DFT results

We ran RPBE on the (110) surface of Ho2RuPt in Fm-3m and found that its RPBE energy barrier for dissociative chemisorption of N2(g) is 0.67 eV, its dissociation barrier of adsorbed N2 (RPBE) is 1.57 eV, its N2 dissociation TS energy (RPBE) is 0.67 eV, its RPBE E_ads(N2, molecular) is -0.90 eV and its RPBE dissociative adsorption energy of N2 (adjacent fragments) is -0.79 eV.